Computed values

DFT (LDA) gives Sb2STe2 (space group C2/m) (remark: doubtful: it includes the strain energy of another functional's geometry) an E_f of 0.0 eV atom⁻¹.
r²SCAN+rVV10 gives La3BaSe4 (space group Cmmm) a g(EF) of 0.48 per eV per atom.
r²SCAN+rVV10 predicts that a Ti(10-10) contact to 1L-GeSe (remark: the sheet didn't stay whole) has a work of separation without relaxation of 4.67 J m-2, an interlayer distance of 1.46 angstrom, a contact work function of 3.93 eV and a change in vacuum level upon adsorption of the 2D material of 0.678 eV.
DFT (r2SCAN) gives KTb2CuS4 (space group Cmcm) an E_f of -1.9 eV atom⁻¹.
DFT (r2SCAN) predicts that the Mössbauer hyperfine parameters of 193Ir in Sn2IrCoNb2 (space group Pm) has an average isomer shift relative to Ir metal of 1.19 mm/s.
HISS+SOC gives GaAl3PSb3 (space group Amm2) a calculated energy band gap of 0.5 eV.
DFT-PBEsol gives 2H-gallium arsenide (applied [0001]–[1-100] shear of +5.4%) an electron band mass of 0.03 m_0. When unstrained GaAs (phase not stated) is measured, the electron mass is 0.066 m_e (direct gap minimum).
r²SCAN+U gives BaCo3C4O12 (space group R3) a calculated energy band gap of 3.4 eV.
DFT (r2SCAN) predicts that Mg23La6Si (space group Fm-3m) has a compression modulus of 40 GPa.
mBEEF gives AuSbO4 (space group I-4) an electron band mass of 0.53 m_0.
hybrid DFT (HSE06) predicts that CrNa2F8 (space group C2/m) has a calculated energy band gap of 2.4 eV.
DFT (LDA) predicts that SnCsCO3F (space group P-6m2) has a hole effective mass (harmonic mean over directions) of 0.592 m_0.